Simulation summary

We ran RPA+ on r2SCAN's orbitals on interstitial Br (Br_i) diffusion in AlAs (q=-1) (remark: not checked against measurements) and found that its activation energy for 3D migration is 0.72 eV. We ran r2SCAN on interstitial As (As_i) diffusion in ordered ferroelectric HfZrO4 (space group No. 7) (q=-1) and found that its Em along [0 0 1] is 0.57 eV, its upper bound on the migration barrier in the (0 1 0) plane is 1.39 eV and its Em (3D, upper bound) is 2.20 eV.